{"formula": "Ga1 Se8 Ti1 V3", "sg": "R3m, rhombohedral", "xc": "DFT-HSE06", "computed band gap [eV]": 0.86}
{"formula": "RbTmTe4", "sg": "P4/nbm", "xc": "DFT-HSE06", "remark": "4f levels left out", "computed band gap [eV]": 0.61}
{"formula": "Mg3 Mn2 O8", "sg": "Cmce, orthorhombic", "xc": "DFT-HSE06", "computed band gap [eV]": 2.75}
{"formula": "Ni1 O2 Sr1", "sg": "Cmcm, orthorhombic", "xc": "DFT-HSE06", "remark": "doubtful", "computed band gap [eV]": 1.23}
{"formula": "Bi2PdO5", "sg": "Pnma", "xc": "DFT-r2SCAN", "computed band gap [eV]": 0.22}
{"formula": "Y8CAs3Se4", "sg": "R-3m", "xc": "DFT-r2SCAN", "computed band gap [eV]": 0.00}
{"formula": "Sc₂Te₀.₇₅Se₂.₂₅", "sg": "Fddd, orthorhombic", "case": "disordered solid solution", "xc": "DFT-HSE06", "computed band gap [eV]": 1.07}
{"formula": "In2 Mg1 S4", "sg": "P-42m, tetragonal", "xc": "DFT (LDA)", "computed band gap [eV]": 1.50}
{"formula": "HfO2", "sg": "P42/nmc", "case": "+3% biaxial strain in the (110) plane, other dimensions held", "xc": "GLLB-SC", "computed band gap [eV]": 7.76, "measured": "unstrained HfO2 (phase not stated): band gap = 5.8 eV"}
{"formula": "Ta3ZrW2", "sg": "P4/mmm", "xc": "DFT-r2SCAN", "computed band gap [eV]": 0.00}
{"formula": "Hf2 O9 Sc1 Sr3", "sg": "P-3m1, trigonal", "xc": "DFT-HSE06", "computed band gap [eV]": 0.00}
{"formula": "Cs1 In5 S8", "sg": "C2/m, monoclinic", "xc": "GW (G0W0 from r2SCAN)", "computed band gap [eV]": 2.51}
{"formula": "C9H7IN2O", "sg": "P-1", "xc": "DFT-HSE06", "computed band gap [eV]": 3.73}
{"formula": "Bi1 Li5 O1", "sg": "P2₁, monoclinic", "xc": "DFT-r2SCAN", "computed band gap [eV]": 1.24}
{"formula": "RbLi2I2Br", "sg": "Pmn21", "xc": "DFT-HSE06", "computed band gap [eV]": 5.10}
{"formula": "Ag1 Cr2 O7 Sc1", "sg": "C2, monoclinic", "xc": "r2SCAN+U", "computed band gap [eV]": 0.00}
{"formula": "RbSnSb", "sg": "R3m", "xc": "PBEsol+D3(BJ)", "computed band gap [eV]": 0.42}
{"formula": "As4 Ba1 In2 Sr2", "sg": "C2/m, monoclinic", "xc": "r2SCAN+rVV10", "computed band gap [eV]": 0.25}
{"formula": "Br1 Cl3 V1", "sg": "P2₁/m, monoclinic", "xc": "DFT-HSE06", "computed band gap [eV]": 1.95}
{"formula": "Ba2AuP", "sg": "Fm-3m", "case": "+1.5% biaxial strain in the (111) plane, other dimensions held", "xc": "DFT (LDA)", "computed band gap [eV]": 0.54}
{"formula": "W2MoS2Se2Te2", "sg": "P3m1", "xc": "HSE06+D3(BJ)", "remark": "doubtful", "computed band gap [eV]": 0.23}
{"formula": "CaSbO2At", "sg": "Cmcm", "xc": "DFT-HSE06", "computed band gap [eV]": 3.05}
{"formula": "Ca1 O4 P1 Rb1", "sg": "P2₁/m, monoclinic", "xc": "DFT-r2SCAN", "computed band gap [eV]": 5.76}
{"formula": "BaZnOSe", "sg": "Cmcm", "xc": "DFT-HSE06", "computed band gap [eV]": 2.96}